Computed values

Task: estimate the DFT (r2SCAN) result for Nb2VB6 (P6/mmm).
Answer: mean Bader charge (Nb) 1.44 e, mean Bader charge (V) 1.28 e and mean Bader charge (B) -0.69 e

Task: estimate the r2SCAN+rVV10 result for Ba3Ca2Sb3 (P6_3/mcm).
Answer: mean Bader charge (Ba) 1.11 e, mean Bader charge (Ca) 1.39 e and mean Bader charge (Sb) -1.94 e